We ran r2SCAN meta-GGA on the (001) surface of Co6GeSi (P4/mmm) and found that its surface energy γ is 2.17 J/m^2.
When Sc<sub>2</sub>Fe<sub>9</sub>Ga<sub>8</sub> (R-3m, no. 166) is calculated with r2SCAN meta-GGA, the gallium 4p occupation number per atom is 2.4 and the Ga 4p-band center vs. E<sub>F</sub> (occupied states) is -3.36 eV.
We ran PET-MAD-S 1.6 (machine-learned potential) on Ca<sub>2</sub>HfZrSbP<sub>3</sub> (Pm, no. 6) ((001)-plane biaxial strain: +1%, cell clamped out of plane) and found that its frequency of the lowest Γ-point optical mode (negative values denote imaginary frequencies) is 68.15 1/cm.
When GeTaF<sub>7</sub> (P2<sub>1</sub>/m, no. 11) is calculated with r2SCAN+rVV10, the formation energy relative to the convex hull is 5 meV/atom, the cohesive energy of the solid is 5.13 eV atom⁻¹, the mass per unit volume is 5.53 g/cm^3 and the formation energy with SOC is -3.058 eV atom⁻¹.
When Sc<sub>4</sub>V<sub>2</sub>O<sub>9</sub> (P-3c1, no. 165) is calculated with r2SCAN+U, the average atomic basin volume of scandium from Bader analysis is 8.4 Å^3, the average atomic basin volume of vanadium from Bader analysis is 8.2 Å^3 and the average atomic basin volume of oxygen from Bader analysis is 13.1 Å^3.
When Tutton salt Rb<sub>2</sub>Co(SO<sub>4</sub>)<sub>2</sub>·6H<sub>2</sub>O is calculated with r2SCAN+U (remark: without LO-TO splitting), the highest optical phonon frequency at Γ is 3483 1/cm.
When Heusler Co<sub>2</sub>MnGa (Fm-3m, no. 225) (uniaxial [110] strain of -0.8%) is calculated with GGA-PBEsol, the average volume per atom is 11.1 Å³ per atom.
We ran r2SCAN meta-GGA on VAu<sub>2</sub> deposited on diamond(111) and found that its interface energy is 2.60 J/m^2.
When Y2TeSeS (C2/m) is calculated with HSE06 hybrid DFT, the calculated minimum direct band gap is 2.72 eV, the calculated E<sub>g</sub> (with SOC) is 2.42 eV and the calculated direct band gap with SOC is 2.63 eV.
When n-type carriers in Sr<sub>2</sub>(CN<sub>2</sub>)Cl<sub>2</sub> (C2/m, no. 12) is calculated with r2SCAN with spin–orbit coupling, the maximum PF/τ at 300 K is 11 ×10¹⁰ W/(m K² s), the maximum PF/τ at 600 K is 24 ×10¹⁰ W/(m K² s) and the maximum PF/τ at 900 K is 35 ×10¹⁰ W/(m K² s).
When Sr<sub>2</sub>CrZrO<sub>6</sub> (I4/m, no. 87) is calculated with r2SCAN+U and HSE06, the vibrational frequency with the highest IR intensity is 179 1/cm, the I<sub>IR</sub> of the strongest band is 4844 km/mol, the total intensity of the IR-active modes is 16427 km/mol and the highest polar LO phonon frequency is 788 1/cm.
When ScZrNi<sub>4</sub>In<sub>2</sub> (P-6m2, no. 187) is calculated with r2SCAN meta-GGA, the absolute value of eQV_zz/h at the zirconium nucleus is 16.0 MHz, the highest nuclear quadrupole resonance frequency of zirconium is 4.79 MHz, the main component V<sub>zz</sub> of the EFG tensor at In is 19.6 ×10²¹ V/m², the EFG asymmetry parameter η at the In site is 0.00, the absolute value of eQV_zz/h at the indium nucleus is 366 MHz and the highest nuclear quadrupole resonance frequency of indium is 61.0 MHz.
We ran r2SCAN meta-GGA on Mn<sub>3</sub>Ni<sub>12</sub>Sn (P4/mmm, no. 123) and found that its main component V<sub>zz</sub> of the EFG tensor at Sn is 1.74 ×10²¹ V/m² and its EFG asymmetry parameter η at the Sn site is 0.00.
We ran r2SCAN meta-GGA on RhPdPt<sub>14</sub> (Amm2, no. 38) and found that its DOS at E<sub>F</sub> is 1.51 per eV per atom.
When NaAsF<sub>6</sub> (sodium hexafluoroarsenate(V)) (Fm-3m, no. 225) is calculated with r2SCAN meta-GGA, the bulk modulus is 26 GPa.
When Y<sub>2</sub>Ni<sub>2</sub>Ir<sub>2</sub>P<sub>3</sub> (I-4m2, no. 119) is calculated with r2SCAN meta-GGA, the yttrium 4d occupation number per atom is 2.3, the Y 4d-band center vs. E<sub>F</sub> (occupied states) is -3.42 eV, the nickel 3d occupation number per atom is 8.9, the Ni 3d-band center vs. E<sub>F</sub> (occupied states) is -2.30 eV, the iridium 5d occupation number per atom is 7.8 and the Ir 5d-band center vs. E<sub>F</sub> (occupied states) is -3.70 eV.
When LiTi2Ta6Nb10C15S6 (P31m) is calculated with r2SCAN meta-GGA, the bulk modulus is 128 GPa.
We ran r2SCAN meta-GGA on ZnGa<sub>3</sub> (P4/mmm, no. 123) and found that its Ga–Ga nearest-neighbor distance is 2.61 Å and its Zn–Zn nearest-neighbor distance is 2.61 Å.
When PtTi<sub>3</sub>S<sub>8</sub> (R-3m, no. 166) is calculated with r2SCAN+rVV10 shifted to the HSE06 gap, the calculated optical absorption onset relative to E<sub>g</sub> is 0.00 eV, the direct absorption edge (α = 10 μm⁻¹) is 1.33 eV, the direct contribution to the absorption coefficient at 589 nm is 19 per μm and the photovoltaic efficiency limit of a 0.5 μm film from direct optical transitions is 25.6 %.
When BaAg<sub>2</sub>Nb<sub>2</sub>O<sub>7</sub> (Imm2, no. 44) is calculated with r2SCAN with spin–orbit coupling, the r2SCAN-calculated gap including spin-orbit effects is 1.75 eV.
We ran r2SCAN+rVV10 with HSE06 band edges on Pnnm RuP2(001) on Fm-3m HfO2(111) and found that its barrier height for holes going from RuP<sub>2</sub> to HfO<sub>2</sub> is 3.13 eV and its barrier height for electrons going from HfO<sub>2</sub> to RuP<sub>2</sub> is -1.26 eV.
We ran r2SCAN+rVV10 on LiCl(100) [Fm-3m] deposited on Ca<sub>2</sub>Ta<sub>2</sub>O<sub>7</sub>(100) [Fd-3m], lattice match 2 and found that its d<sub>min</sub> (film–substrate) is 1.77 Å and its interface dipole potential is -1.85 eV.
We ran HSE06 hybrid DFT on Y<sub>3</sub>Cu<sub>2</sub>PdIn<sub>3</sub> (P-62m, no. 189) (remark: doubtful) and found that its enthalpy of mixing ΔH<sub>mix</sub> from the P-62m end members YCuIn and YPdIn is 15.87 meV/atom.
When Er2Rh3Si (R-3m) is calculated with r2SCAN meta-GGA, the interband imaginary permittivity ε″ at 0.5 eV is 35, the interband imaginary permittivity ε″ at 0.75 eV is 41, the interband imaginary permittivity ε″ at 1 eV is 30, the interband imaginary permittivity ε″ at 1.25 eV is 32, the interband imaginary permittivity ε″ at 1.5 eV is 30 and the interband imaginary permittivity ε″ at 2 eV is 23.
We ran r2SCAN shifted to the HSE06 gap on Pb5Zr4TiO15 (Cm) and found that its n<sub>∞</sub> is 2.30, its high-frequency dielectric constant is 5.29, its index of refraction at 589 nm is 2.38, its long-wavelength Δn is 0.054, its birefringence (λ = 589 nm) is 0.065 and its Abbe's number is 23.
When InPO4·H2O (P-1) is calculated with r2SCAN meta-GGA, the formation energy relative to the convex hull is 0.0 meV/atom, the cohesive energy of the solid is 4.60 eV atom⁻¹ and the mass per unit volume is 4.07 g/cm^3. Experimentally, it has a density of 4.088 g/cm³ (triclinic, calculated from X-ray cell).
We ran r2SCAN meta-GGA on CuScOS (R-3m) and found that its lattice vibrational free energy at 50 K is 48 meV/atom, its lattice vibrational free energy at 100 K is 46 meV/atom, its lattice vibrational free energy at 200 K is 33 meV/atom, its lattice vibrational free energy at 298 K is 11 meV/atom, its lattice vibrational free energy at 600 K is -96 meV/atom and its lattice vibrational free energy at 1000 K is -295 meV/atom.
We ran r2SCAN+rVV10 on C<sub>7</sub>H<sub>14</sub>Cl<sub>2</sub>N<sub>4</sub>O<sub>2</sub>Zn (P-1, no. 2) and found that its average partial charge on zinc by Bader partitioning is 1.21 e, its average partial charge on carbon by Bader partitioning is 0.69 e, its average partial charge on oxygen by Bader partitioning is -0.98 e, its average partial charge on nitrogen by Bader partitioning is -1.18 e, its average partial charge on hydrogen by Bader partitioning is 0.15 e and its average partial charge on chlorine by Bader partitioning is -0.69 e.
We ran r2SCAN+rVV10 on VHSeS (R3m, no. 160) and found that its E<sub>form</sub> is -0.67 eV atom⁻¹.
When Cu<sub>2</sub>PdCl<sub>4</sub> (I4/m, no. 87) is calculated with r2SCAN shifted to the HSE06 gap, the calculated optical absorption onset relative to E<sub>g</sub> is 0.07 eV, the direct absorption edge (α = 10 μm⁻¹) is 1.99 eV, the direct contribution to the absorption coefficient at 589 nm is 34 per μm and the photovoltaic efficiency limit of a 0.5 μm film from direct optical transitions is 21.9 %.
We ran r2SCAN+rVV10 on Pnma Ir3Si4(100) on Fdd2 TiP2S6(100) (remark: this method failed a lab check: work of separation) and found that its work of interfacial separation is 0.87 J/m^2.
We ran r2SCAN with HSE06 band edges on a Cl<sub>i</sub> center in Ba<sub>5</sub>Re<sub>3</sub>O<sub>15</sub>Cl (P6<sub>3</sub>cm, no. 185) and found that its number of unpaired electrons (q = +1) is 0.00, its number of unpaired electrons (q = 0) is 1 and its number of unpaired electrons (q = -1) is 0.00.